First-principles data

1. Ba2CaAl2P4 [C2/m], Al on Ca's site, in the growth that favours it most: r2SCAN+rVV10 with HSE06 band edges formation energy with Fermi level in mid gap 0.76 eV